First-principles data

Calculations on V4S7Se (space group No. 160) with DFT-PBE yield a unit-cell volume (hexagonal axes) of 650.3 Å³ and a number of formula units Z of 3.